Simulation summary

Formula	Space group	Functional	Result
YAlSe3	C2/m	r2SCAN meta-GGA	electronic permittivity 5.94; lowest optical vibration 34 cm⁻¹; highest vibration at Γ, with the longitudinal shift 415 cm⁻¹; total width of the hyperbolic ranges 187 cm⁻¹; lowest polar vibration 34 cm⁻¹
KAsF6	P3m1	r2SCAN meta-GGA	electronic permittivity 1.85
NbCO4	Cmm2	DFT (PBE)	electronic permittivity 3.84; lowest optical vibration at Γ 91 cm⁻¹; highest vibration at Γ, with the longitudinal shift 1740 cm⁻¹; total width of the hyperbolic ranges 689 cm⁻¹; lowest polar vibration 91 cm⁻¹
KBiNb2O7	P1	HSE06 hybrid DFT	electronic permittivity 3.98; lowest optical vibration at Γ 54 cm⁻¹; highest vibration at Γ, with the longitudinal shift 1002 cm⁻¹
cerussite (PbCO3)	Pnma	r2SCAN meta-GGA	electronic permittivity 3.84; lowest optical vibration at Γ 21 cm⁻¹; highest vibration at Γ, with the longitudinal shift 1508 cm⁻¹
K3NaBe2F8	P-3m1	r2SCAN meta-GGA	electronic permittivity 1.89; lowest optical vibration -11 cm⁻¹; highest vibration at Γ, with the longitudinal shift 983 cm⁻¹
LiTaO2	P63/mmc	HSE06 hybrid DFT	electronic permittivity 7.15; lowest optical vibration at Γ 52 cm⁻¹; highest vibration at Γ, with the longitudinal shift 729 cm⁻¹
Na2ZnSiS4	I-4	r2SCAN meta-GGA	electronic permittivity 4.10; lowest optical vibration at Γ 80 cm⁻¹; highest vibration at Γ, with the longitudinal shift 559 cm⁻¹; mean frequency of the polar vibrations 126 cm⁻¹
spinel MgAl2S4	-	r2SCAN meta-GGA	electronic permittivity 5.09; lowest optical vibration at Γ 141 cm⁻¹; highest vibration at Γ, with the longitudinal shift 480 cm⁻¹; mean frequency of the polar vibrations 325 cm⁻¹
sodalite (Na4Al3Si3O12Cl)	-	r2SCAN meta-GGA	electronic permittivity 2.21; lowest optical vibration at Γ 79 cm⁻¹; highest vibration at Γ, with the longitudinal shift 1080 cm⁻¹; mean frequency of the polar vibrations 165 cm⁻¹
Na7(HPO4)2(PO4)	Pmn21	r2SCAN meta-GGA	electronic permittivity 2.17; lowest optical vibration at Γ -62 cm⁻¹; highest vibration at Γ, with the longitudinal shift 3235 cm⁻¹
LiAgTe	P4/nmm	r2SCAN meta-GGA	electronic permittivity 8.64